PET-OMat-S (machine-learned potential) predicts that the scandium titanium nitride Sc4Ti2N (I4/mmm, tetragonal) has a lowest optical phonon frequency at Γ (imaginary shown as negative) of 79.41 1/cm.
SevenNet-l3i5 (machine-learned potential) predicts that the gallium aluminum bismuth antimonide Ga3Al2Bi3Sb2 (C2, monoclinic) (+0.8% biaxial strain in the (001) plane) has a lowest optical phonon frequency at Γ (imaginary shown as negative) of 47.51 1/cm.
GGA-PBEsol predicts that the francium barium fluoride FrBa2F5 (I4/mmm, tetragonal) has a lowest optical phonon frequency at Γ (imaginary shown as negative) of -58.44 1/cm, a mean high-frequency relative permittivity of 2.471, a mean long-wavelength refractive index of 1.572 and a Δn (n_e − n_o) of -0.025.
PET-OMat-S (machine-learned potential) predicts that NbCo2Zn (Fm-3m) (-1.2% biaxial strain in the (001) plane) has a lowest optical phonon frequency at Γ (imaginary shown as negative) of 192.8 1/cm.